When WCs2S4 (Pnma, no. 62) (calculated at 300 K) is calculated with r²SCAN+rVV10, the lattice thermal conductivity (κl) along [100] is 0.40 W m⁻¹ K⁻¹, the LTC along the b-axis is 0.58 W m⁻¹ K⁻¹ and the lattice part of the thermal conductivity along c is 0.37 W m⁻¹ K⁻¹.